Computed values

[r2SCAN] tetragonal Zn₂GeSiP₄ [I4̄]: RMS displacement per Cartesian direction of Ge atoms at 0 K = 3.9 pm, RMS displacement per Cartesian direction of Ge atoms at 300 K = 7.6 pm
[r2SCAN] Cd3ZnTe4 [P-43m]: RMS displacement per Cartesian direction of Zn atoms at 0 K = 5.2 pm, RMS displacement per Cartesian direction of Zn atoms at 300 K = 13.8 pm, RMS displacement per Cartesian direction of Cd atoms at 0 K = 4.8 pm, RMS displacement per Cartesian direction of Cd atoms at 300 K = 14.6 pm, RMS displacement per Cartesian direction of Te atoms at 0 K = 4.2 pm, RMS displacement per Cartesian direction of Te atoms at 300 K = 12.2 pm